First-principles data

* In3GaTe4, sheet, +0.75% uniaxial strain along a shortest lattice vector: r2SCAN in-plane strain perpendicular to the loading direction -0.192 %